Simulation summary

TaRuCo2 [I4/mmm], (100) surface, 7.4 Å film by LDA → density of states within about 0.2 eV of the Fermi level 1.222 states/eV per atom